Computed values

The 99Ru Mössbauer spectrum of CaRuB₄ (Cmmm, orthorhombic) was studied in r2SCAN meta-GGA, where its isomer shift (IS) at the Ru site relative to Ru metal equals -0.17 mm/s, its Ru quadrupole coupling constant equals 0.24 mm/s, its EFG V_zz (Ru) equals 3.09 ×10²¹ V/m² and its Ru quadrupolar asymmetry parameter η_Q equals 0.62.